Computed values

We ran r2SCAN meta-GGA on DyFe₂Ge₂ in I4/mmm and found that its width of hyperbolic range is 0.00 eV and its mean interband ε2 from 800 to 2500 nm is 26. When Sr2MnSnO6 in I4/m (-2.4% biaxial strain in the (001) plane) is calculated with r2SCAN+rVV10, the largest spin moment on one atom is 2.578 μB, the energy relative to the unstrained cell is 14.86 meV/atom and the mean in-plane stress, positive in tension is -8.536 GPa. When AlCTa$_{2}$ MAX phase in P6$_{3}$/mmc, no. 194 (temperature: 300 K) is calculated with r2SCAN meta-GGA, the median speed (heat carriers along the best direction) is 1.9 km/s and the median lifetime (heat carriers along the best direction) is 43 ps. When NiPtSn2 in P-3m1 is calculated with PBEsol+DMFT, the largest lasting moment of a d shell in the paramagnet is 0.047 μB, the largest instantaneous moment of a d shell is 0.973 μB and the mass enhancement of the quasiparticles is 1.111. When TlSmW2O8 in C2/c is calculated with HSE06 hybrid DFT (remark: 4f levels left out), the calculated least direct gap is 4.53 eV, the calculated band gap with spin-orbit coupling is 4.36 eV and the calculated least direct gap with spin-orbit coupling is 4.46 eV. When tetragonal GaMgYZn$_{2}$ in I$\bar{4}$m2, no. 119 is calculated with HSE06 hybrid DFT, the lowest optical phonon at the zone centre (negative if imaginary) is 92.34 cm⁻¹. We ran r2SCAN meta-GGA on tetragonal AgTi$_{2}$ in I4/mmm, no. 139 and found that its volume is 17.1 Å³ per atom. When tetragonal AlGaS$_{4}$Sr in P4/nbm, no. 125 is calculated with r2SCAN+SOC, the valence spin splitting is 0.00 meV, the valence spin splitting coefficient α is 0.00 eV Å, the conduction spin splitting is 0.00 meV and the conduction spin splitting coefficient α is 0.00 eV Å. When hexagonal MgTi$_{5}$ in P$\bar{6}$m2, no. 187 is calculated with r2SCAN meta-GGA (remark: elastically unstable), the density is 4.05 g/cm³. We ran r2SCAN with HSE06 band edges on interstitial ruthenium (Ru$_\text{i}$) in alpha-aluminium trifluoride in R$\bar{3}$c, no. 167 (remark: further charges may be stable) and found that its transition level above valence band (0/-1) is 8.46 eV, its transition level below conduction band (0/-1) is 2.05 eV, its transition level above valence band (-1/-2) is 9.71 eV and its transition level below conduction band (-1/-2) is 0.80 eV. When monoclinic gallium sesquioxide ((001)-plane biaxial strain: +2%) is calculated with r2SCAN meta-GGA, the longest distance from O to its first shell of neighbours is 2.103 Å and the strain normal to the (001) plane is -1.153 %. We ran r2SCAN+SOC on trigonal Hg$_{5}$S$_{4}$Se in P3m1, no. 156 (remark: The undoped crystal's own electrons and holes change the coefficient by 10 μV/K or more up to 10¹⁹ per cm³ at 300 K, up to 10²⁰ at 600 K and up to 10²⁰ at 900 K, and the second set's often at heavier doping and lower temperature too. Those values, of which some even have their sign reversed, hang on the gap, and on giving electrons and holes the same relaxation time. r2SCAN can close a real gap) and found that its undoped Seebeck coefficient (300 K) is -99 μV/K, its undoped Seebeck coefficient (600 K) is -88 μV/K and its undoped Seebeck coefficient (900 K) is -81 μV/K. We ran r2SCAN meta-GGA on tetragonal Sb$_{5}$Ti$_{10}$Zn in I422, no. 97 and found that its absorption of a small sphere in water (400 to 700 nm) is 16 μm²/μm³ and its absorption of a small sphere in water (700 to 1350 nm) is 5.9 μm²/μm³. We ran r2SCAN meta-GGA on tetragonal O$_{8}$ScSi$_{2}$Ta in I$\bar{4}$m2, no. 119 and found that its bulk modulus is 239 GPa. When hexagonal PrRhSn in P$\bar{6}$2m, no. 189 is calculated with r2SCAN meta-GGA, the rms displacement along one axis at 0 K (Pr) is 0.036 Å, the rms displacement along one axis at 0 K (Rh) is 0.040 Å and the rms displacement along one axis at 0 K (Sn) is 0.036 Å. When substitutional chlorine on the oxygen site (Cl$_\text{O}$) in thoreaulite (O$_{6}$SnTa$_{2}$) (crystallographic site 8f, atomic coordinates (0.07, 0.08, 0.59)) is calculated with r2SCAN with HSE06 band edges, the transition level above valence band (+1/0) is 2.56 eV and the transition level below conduction band (+1/0) is 0.47 eV. We ran r2SCAN+rVV10 on the (001) surface of NaSr2AlP3 in C2/m and found that its surface energy is 0.87 J/m². When AsRhTe (pyrite-type derivative) is measured, the density is 8.66 g/cm³ (298 K, X-ray density). We ran r2SCAN meta-GGA on cubic AsRhTe in P2$_{1}$3, no. 198 and found that its shear modulus is 84.3 GPa, its Young's modulus is 208 GPa, its Poisson ratio is 0.23, its density is 8.50 g/cm³, its hydrostatic bulk modulus is 129 GPa and its universal anisotropy index is 0.24. We ran r2SCAN+U on MnSn3(PO4)4 in Pm and found that its sizes of spin moments (with spin-orbit coupling, Mn) is 4.22 μB. When Sn substituting for C in Si3CGe2 in C2221 (1 in 4) is calculated with DFT (PBEsol), the substitution energy is 1.32 eV. In the lab, SrS (Fm-3m) shows a band gap of 4.3 eV (face-centred cubic). We ran HSE06 hybrid DFT on rock salt strontium monosulfide (structure from r2SCAN with the rVV10 vdW correction) and found that its calculated band gap is 3.44 eV. In the lab, PbGeO3 (phase not stated) shows an optical gap of 3.94 eV (powder, nanostructure, flower-like microstructures of nanorods 100-300 nm wide, optical absorption edge). When rhombohedral PbGeO$_{3}$ (lead metagermanate) in R$\bar{3}$, no. 148 is calculated with HSE06 hybrid DFT, the calculated band gap is 3.86 eV. We ran DFT (PBEsol) on tetragonal AuInO$_{4}$Ra$_{2}$ in P4/mmm, no. 123 ((110)-plane biaxial strain: -0.75%) and found that its calculated band gap is 1.35 eV. When orthorhombic Ag$_{2}$Al$_{2}$CaCu in Cmmm, no. 65 is calculated with r2SCAN meta-GGA, the reflectance (450 nm) is 53 %, the reflectance (550 nm) is 57 %, the reflectance (633 nm) is 59 % and the reflectance (650 nm) is 61 %.